We ran AMSET without the carriers' screening of phonons (r2SCAN's bands fitted to HSE06's, with spin-orbit coupling) on Ga2SiTe [I-42d] and found that its AMSET electron drift mobility at room temperature is 249 cm² V⁻¹ s⁻¹, its maximum n-type power factor at room temperature (AMSET) is 57.9 μW/(cm K²), its Seebeck coefficient calculated with AMSET at room temperature and an electron concentration of 10¹⁹ cm⁻³ is -340 uV/K, its zT_max (n-type, 300 K, assumed κ_lat) is 0.85, its μ_e (AMSET, 300 K, second-best axis) is 311 cm² V⁻¹ s⁻¹ and its polar optical phonon scattering rate of electrons in the pure crystal at room temperature is 15.3 per ps.